HSE06 hybrid DFT run on Ruddlesden-Popper Sr2TiO4 (I4/mmm) finished: formation energy = -3.16 eV per atom; vs observed: formation enthalpy -2287.4 kJ/mol (298 K)
r2SCAN meta-GGA run on Ir3Zr5C (P63/mcm, No. 193), (10-11) facet finished: surface energy = 1.97 J/m²
DFT-LDA run on Zr3Mg (Pmmn, No. 59), neutral magnesium-on-zirconium antisite defect (Mg_Zr) (site 2 of 2), 32-atom cell finished: density of states within about 0.4 eV of the Fermi level = 1.106 states/eV per atom
r2SCAN meta-GGA run on ZnCu3Ba2 (Fmmm, No. 69) finished: field gradient Vzz (Zn) = 5.32 ×10²¹ V/m², field gradient's asymmetry (Zn) = 0.01, quadrupole coupling size (Zn) = 15.7 MHz, highest NQR line (Zn) = 4.71 MHz
r2SCAN shifted to the HSE06 gap run on RuCuSr2O6 (Cm, No. 8) finished: refractive index at long wavelengths = 3.43, electronic permittivity = 11.8, refractive index at 589 nm = 2.71, birefringence at long wavelengths = 0.401, birefringence at 589 nm = 1.577, onset of direct absorption at 1 per μm = 1.42 eV
r2SCAN+U run on Rb2CuCr4O14·2H2O (P-1, No. 2) finished: Curie Weiss temperature = -0.38 K
r2SCAN meta-GGA run on MnTiSb (P4/nmm, No. 129) finished: formation energy = -0.40 eV per atom
r2SCAN meta-GGA run on KNaPrNbO5 (P4/nmm) finished: elastic constant (C11) = 185 GPa, elastic constant (C12) = 39.3 GPa, elastic constant (C13) = 46.8 GPa, elastic constant (C33) = 114 GPa, elastic constant (C44) = 31.5 GPa, elastic constant (C66) = 29.2 GPa
an estimate of Ce³⁺'s light (r2SCAN+U ΔSCF and a learned potential's force constants, scaled to measurement) run on Ba2Si3O8 (P21/c, No. 14) finished: estimated energy of Ce³⁺'s 5d-4f emission = 3.79 eV
r2SCAN+rVV10 run on C14H16B2FeO4 (C2/m, No. 12) finished: electron density of states mass = 7.0 m_e, effective density of conduction states at 300 K = 4.7e+20 per cm³, distance to the next conduction band = 0.34 eV, hole density of states mass = 24 m_e, effective density of valence states at 300 K = 2.9e+21 per cm³, distance to the next valence band = 0.01 eV
GGA-PBEsol run on Zn4AuBa5 (P4/mmm, No. 123), -0.75% uniaxial strain along [100] finished: volume = 31.2 Å³ per atom
r2SCAN+rVV10 run on CuAcSb2 (P4/nmm, No. 129) finished: band centre from the Fermi level (filled shells, Sb 5s) = -9.32 eV, electrons per atom (filled shells, Sb 5p) = 3.6, band centre from the Fermi level (filled shells, Sb 5p) = -2.71 eV
r2SCAN meta-GGA run on PbPd6Sc (P4/mmm, No. 123) finished: absorption of a small sphere in water (400 to 700 nm) = 11 μm²/μm³, absorption of a small sphere in water (700 to 1350 nm) = 3.5 μm²/μm³
GGA-PBEsol run on Nb4C3 (R-3m) finished: volume = 12.2 Å³ per atom
r2SCAN meta-GGA run on CaPt2GaSn (P4/nmm) finished: permittivity at 633 nm (ε1) = -11, permittivity at 633 nm (ε2) = 9.7
HSE06 hybrid DFT run on Be2Ge2As3P (C2) finished: theoretical least direct gap = 1.70 eV, theoretical band gap with spin-orbit coupling = 1.25 eV
HSE06 + SOC run on La2SiO5 (C2/c, No. 15), hole carriers finished: Seebeck coefficient at 300 K (doping 1e+18 per cm³) = 637 μV/K, Seebeck coefficient at 300 K (doping 1e+19 per cm³) = 439 μV/K, Seebeck coefficient at 300 K (doping 1e+20 per cm³) = 246 μV/K, Seebeck coefficient at 300 K (doping 1e+21 per cm³) = 73 μV/K
GGA-PBEsol run on Ga5Y4La (P4/mmm, No. 123) finished: formation energy = -0.63 eV per atom
r2SCAN meta-GGA run on In2BaSi3O10 (P21/m, No. 11) finished: elastic constant (C44) = 44.0 GPa, elastic constant (C55) = 61.8 GPa, elastic constant (C66) = 55.6 GPa, elastic constant (C15) = -16.2 GPa, elastic constant (C25) = 1.9 GPa, elastic constant (C35) = -16.8 GPa
r2SCAN with HSE06 band edges run on HgCu2GeSe2S2 (C2, No. 5), sulfur-on-selenium antisite defect (S_Se), in the growth that favours it most finished: formation energy with Fermi level at valence band top (charge 0) = 0.09 eV
r2SCAN+rVV10 with HSE06 band edges run on orthorhombic scandium(III) sulfide (001)/tetragonal InGaSb2(100) [zincblende (110)] heterointerface finished: valence offset (film less substrate) = -1.57 eV, conduction offset (film less substrate) = 0.25 eV
r2SCAN meta-GGA run on ScY4S4 (I4/m, No. 87) finished: field gradient Vzz (S) = 0.56 ×10²¹ V/m², field gradient's asymmetry (S) = 0.87, quadrupole coupling size (S) = 0.943 MHz, highest NQR line (S) = 0.527 MHz
r2SCAN+rVV10 and r2SCAN run on Cd4Te3Se (R3m, No. 160) finished: strongest infrared line = 145 cm-1, strongest infrared line's intensity = 681 km/mol, total infrared intensity = 1060 km/mol, highest polar longitudinal frequency = 192 cm-1
r2SCAN meta-GGA run on amorphous SrTiO3, sulfur-on-oxygen substitution (S_O), mean over sites (remark: the same calculation in HSE06 failed its lab check; a learned potential made the glass) finished: transition level above valence band (+2/+1) = 1.60 eV, transition level above valence band (+1/0) = 0.85 eV, transition level above valence band (0/-1) = 3.34 eV, transition level above valence band (+2/0) = 1.22 eV
HSE06 hybrid DFT run on AlSrF5 (P21/c, No. 14), samarium-on-strontium substitution (Sm_Sr), site 4e at 0.18 0.22 0.36 (remark: 4f levels left out) finished: transition level above valence band (+1/0) = 8.70 eV, transition level below conduction band (+1/0) = 1.12 eV
r2SCAN meta-GGA run on Pd2Ca5Sb (I4/mcm, No. 140) finished: plasma frequency = 2.29 eV, rms Fermi velocity = 3.63 ×10⁵ m/s, resistivity times mean free path = 35.4 ×10⁻¹⁶ Ω m², lowest plasma frequency = 1.84 eV, highest plasma frequency = 2.48 eV, resistivity times mean free path along best axis = 30.9 ×10⁻¹⁶ Ω m²
r2SCAN meta-GGA run on AlP (P42/mnm, No. 136) finished: electrons per atom (filled shells, Al 3p) = 1.7, electrons per atom (filled shells, P 3p) = 4.0, band centre from the valence band top (filled shells, P 3p) = -2.50 eV
HSE06 hybrid DFT run on chalcopyrite GaCuTe2, +0.75% uniaxial strain along [001] finished: volume = 27.7 Å³ per atom
r2SCAN+rVV10 run on HgICl2 (P-1, No. 2) finished: hole mass (along a) = 0.035 m_e, hole mass (at 20° from [01−1]) = 17 m_e, hole mass (at 10° from [011]) = 22 m_e
GGA-PBEsol run on BiK2SbS2Te2 (Pm, No. 6), 3 + 3 superlattice finished: volume = 30.4 Å³ per atom
r2SCAN meta-GGA run on AlZnCu2La (I-4m2, No. 119) finished: mean Bader basin volume (La) = 22.2 Å³, mean Bader basin volume (Cu) = 20.1 Å³, mean Bader basin volume (Zn) = 16.8 Å³, mean Bader basin volume (Al) = 12.8 Å³
HSE06 hybrid DFT run on LaSrAsSe (R3m, No. 160) finished: lattice constant a = 4.408 Å, lattice constant c = 21.68 Å, density = 5.194 g/cm³, mean distance to the nearest neighbour = 3.076 Å